According to r²SCAN+rVV10, the (1 1 0) surface of Sr3LaP3 [#198] (outermost layer P, subsurface Sr2P) has a computed surface bandgap E_g of 0.59 eV.